DFT results

crystal  space group  system  measured  theory  result
Ca2C6S  R-3m  -  -  r2SCAN+rVV10  density 2.55 g/cm3; formation energy with respect to competing phases 10 meV per atom
KZn2(BO3)Cl2  R32, #155  -  -  DFT (r2SCAN)  density 2.67 g/cm3; formation energy with respect to competing phases -13 meV per atom; cohesive energy per atom 4.39 eV per atom
Ti3Ru3Rh2Ge2  P4/nmm, #129  -  -  DFT (r2SCAN)  density 9.40 g/cm3; cohesive energy per atom 5.93 eV per atom; N(EF) 0.28 per eV per atom
NbRuH6  Fm-3m, #225  -  -  DFT (PBE)  density 3.83 g/cm3; formation energy with respect to competing phases 578 meV per atom; cohesive energy per atom 2.93 eV per atom; N(EF) 0.81 per eV per atom
BaFe2O4  C2, #5  -  BaFe2O4 (hexagonal, P63/mmc): density = 4.78 g/cm³ (298 K, X-ray)  r2SCAN+U  density 4.55 g/cm3; formation energy with respect to competing phases -36 meV per atom
LiMg3  Fm-3m, #225  -  -  DFT (r2SCAN)  density 1.55 g/cm3; formation energy with respect to competing phases 10 meV per atom; cohesive energy per atom 1.71 eV per atom; N(EF) 0.29 per eV per atom
TmNi2Sn  Pnma, #62  -  -  DFT (r2SCAN)  density 9.57 g/cm3; formation energy with respect to competing phases 83 meV per atom; N(EF) 0.41 per eV per atom
NaCr2O3  R-3m, #166  -  -  DFT (r2SCAN)  density 4.61 g/cm3; formation energy with respect to competing phases 38 meV per atom; cohesive energy per atom 4.93 eV per atom; N(EF) 0.03 per eV per atom
KPtHfTe3  P21/m, #11  -  -  DFT (r2SCAN)  density 7.28 g/cm3; formation energy with respect to competing phases 75 meV per atom; cohesive energy per atom 4.19 eV per atom; N(EF) 0.29 per eV per atom
Ta3Au7Cd6  P4/mmm  -  -  r2SCAN+rVV10  density 14.75 g/cm3; formation energy with respect to competing phases 23 meV per atom; cohesive energy per atom 3.91 eV per atom; N(EF) 0.33 per eV per atom
FeRhAs  Pnma, #62  -  -  DFT (r2SCAN)  density 9.04 g/cm3; N(EF) 0.26 per eV per atom
CsGeF5  R-3c, #167  -  -  DFT (PBE)  density 3.43 g/cm3; formation energy with respect to competing phases -15 meV per atom; cohesive energy per atom 4.10 eV per atom
Cs2OsO4  Pnma, #62  -  -  DFT (r2SCAN)  density 5.35 g/cm3; cohesive energy per atom 4.52 eV per atom
PdCu2  I4/mmm  -  -  DFT (r2SCAN)  density 10.24 g/cm3; formation energy with respect to competing phases 14 meV per atom; cohesive energy per atom 4.06 eV per atom; N(EF) 0.26 per eV per atom
Zr2CN  R-3m  -  -  DFT (r2SCAN)  density 6.88 g/cm3; cohesive energy per atom 7.47 eV per atom; N(EF) 0.25 per eV per atom
Ir2NbGa  I4/mmm, #139  -  -  DFT (r2SCAN)  density 15.12 g/cm3; formation energy with respect to competing phases 21 meV per atom; cohesive energy per atom 6.50 eV per atom; N(EF) 0.23 per eV per atom
Tm2TeO6  P321, #150  -  -  r2SCAN+rVV10  density 7.99 g/cm3; formation energy with respect to competing phases 10 meV per atom
Na2B2S5  Cmcm, #63  -  -  DFT (PBE)  density 1.59 g/cm3; formation energy with respect to competing phases -21 meV per atom; cohesive energy per atom 4.04 eV per atom
Eu2IrPtSn4  Amm2, #38  -  -  DFT (r2SCAN)  density 10.22 g/cm3; formation energy with respect to competing phases 2 meV per atom; cohesive energy per atom 4.51 eV per atom; N(EF) 0.49 per eV per atom
Ba2Fe6O11  R3  -  -  r2SCAN+U  density 4.80 g/cm3; formation energy with respect to competing phases 6 meV per atom
HgPb3Sn2  P-62m, #189  -  -  DFT (r2SCAN)  density 10.14 g/cm3; formation energy with respect to competing phases 123 meV per atom; cohesive energy per atom 2.45 eV per atom; N(EF) 0.56 per eV per atom
RbPb3O6  Cm, #8  treated as non-magnetic  -  DFT (r2SCAN)  density 6.37 g/cm3; cohesive energy per atom 3.70 eV per atom; N(EF) 0.12 per eV per atom
HgCoF8  C2/m, #12  -  -  r2SCAN+U  density 4.98 g/cm3; N(EF) 0.13 per eV per atom
Ca3O(CN2)2  P-3m1, #164  -  -  DFT (r2SCAN)  density 2.54 g/cm3; formation energy with respect to competing phases 20 meV per atom; cohesive energy per atom 5.79 eV per atom
Ga2SnO4  Ama2, #40  -  -  DFT (PBEsol)  density 5.16 g/cm3
SrYAgS3  C2/m, #12  -  -  r2SCAN+rVV10  density 4.52 g/cm3; formation energy with respect to competing phases 42 meV per atom; cohesive energy per atom 4.97 eV per atom
SrMnAsF  P4/nmm  -  -  DFT (r2SCAN)  density 5.06 g/cm3; formation energy with respect to competing phases -55 meV per atom; cohesive energy per atom 4.42 eV per atom
tetragonal Rh2MnSb  -  -  -  r2SCAN+rVV10  density 10.50 g/cm3; formation energy with respect to competing phases 23 meV per atom; cohesive energy per atom 4.99 eV per atom; N(EF) 0.32 per eV per atom
Ir2B  P63/mmc, #194  -  -  DFT (r2SCAN)  density 18.48 g/cm3; cohesive energy per atom 6.97 eV per atom; N(EF) 0.60 per eV per atom
V3CAs  Cmcm, #63  -  -  DFT (r2SCAN)  density 6.65 g/cm3; formation energy with respect to competing phases 23 meV per atom; cohesive energy per atom 5.50 eV per atom; N(EF) 0.66 per eV per atom
CoFe4VO8  C2/m, #12  -  -  DFT (r2SCAN)  density 5.26 g/cm3; formation energy with respect to competing phases 5 meV per atom; cohesive energy per atom 5.40 eV per atom; N(EF) 0.39 per eV per atom
GdNi2Ir3  P6/mmm  -  -  DFT (r2SCAN)  density 15.01 g/cm3; formation energy with respect to competing phases -17 meV per atom; cohesive energy per atom 6.21 eV per atom; N(EF) 0.77 per eV per atom